Na3Sr2EuBiSb2 (space group Amm2, No. 38) / r2SCAN+rVV10 / unit-cell volume (18 atoms): 566.1 Å³
Hf2ZrZn3Al6 (space group C2/m) / HSE03+SOC / unit-cell volume: 400.8 Å³ / number of formula units Z: 2 / volume per atom: 16.70 Å³
Sc3Cu2AuSi3 (space group Amm2, No. 38) / DFT-PBE / unit-cell volume: 293.7 Å³ / number of formula units Z: 2
FeIrPt6 (space group I4/mmm, No. 139) / DFT-r2SCAN / unit-cell volume (16 atoms): 237.1 Å³